Calculations on FeKO₂ (space group #33) with DFT-r2SCAN yield a net moment of 0.00 μB/formula unit.
With DFT-HSE06, we obtain for Cu₂MgSiTe₄ (space group #121) a net moment of 0.00 μB/formula unit.
Calculations on CaSnSe2 (space group R-3m) with r2SCAN+rVV10 yield a net moment of 0.00 μB/formula unit.
With DFT-r2SCAN, we obtain for AsLiOPu (space group #129) a net moment of 4.0 μB/formula unit.
With DFT-r2SCAN, we obtain for Al₂CaGa₂N₁₀Ti₅ (space group #156) a net moment of 0.00 μB/formula unit.
With DFT-HSE06, we obtain for K2FeFCl4 (space group P4/mmm) (remark: not the ground state) a net moment of 5.00 μB/formula unit.
Calculations on Ta2O5 (space group I-4) with DFT-r2SCAN yield a net moment of 0.00 μB/formula unit.
With r2SCAN+U, we obtain for NbO₆PuRb (space group #5) a net moment of 2.00 μB/formula unit.
Calculations on NPZnZr (space group #156) with r2SCANh yield a net moment of 0.00 μB/formula unit.
With DFT-r2SCAN, we obtain for CoCu₃ (space group #12) (remark: another spin order may be lower) a net moment of 1.84 μB/formula unit.
With DFT-r2SCAN, we obtain for AgLiS (space group #67) a net moment of 0.00 μB/formula unit.
With DFT-PBEsol, we obtain for FeO₆Sb₂ (space group #163) (remark: another spin order may be lower) a net moment of 4.18 μB/formula unit.
With DFT-HSE06, we obtain for Hf₃S₇SeV (space group #156) (remark: another spin order may be lower) a net moment of 1.01 μB/formula unit.
Calculations on O₂RbSb (space group #15) with DFT-r2SCAN yield a net moment of 0.00 μB/formula unit.
With DFT-r2SCAN, we obtain for V5Cr4Ga (space group P4/mmm) a net moment of 0.00 μB/formula unit.
Calculations on TaTcO4Cl4 (space group Cmm2) with r2SCAN+rVV10 yield a net moment of 0.00 μB/formula unit.
With r2SCAN+rVV10, we obtain for LiTlCl2 (space group Cmcm) a net moment of 0.00 μB/formula unit.
With DFT-r2SCAN, we obtain for BaO₆PbTc₂ (space group #225) a net moment of 0.00 μB/formula unit.
With HSE06+D3, we obtain for CuSbS2 (space group Pnma) a net moment of 0.00 μB/formula unit.
With r2SCAN+rVV10, we obtain for CdI2-type Cl₂V (space group #164) (remark: not the ground state) a net moment of 3.0 μB/formula unit.
With DFT-r2SCAN, we obtain for CsGaH₂ (space group #63) a net moment of 0.00 μB/formula unit.
Calculations on Co₂Pt₃ (space group #139) with DFT-r2SCAN yield a net moment of 5.28 μB/formula unit.
With HISS, we obtain for MnNi₆Rh₂ (space group #12) a net moment of 10.68 μB/formula unit.
Calculations on PRuY (space group #194) with DFT-r2SCAN yield a net moment of 0.00 μB/formula unit.